1. LiCa4TaNb2O12 (space group I4/mmm, No. 139): MS1 (remark: doubtful: it includes the strain energy of another functional's geometry) formation energy -2.87 eV per atom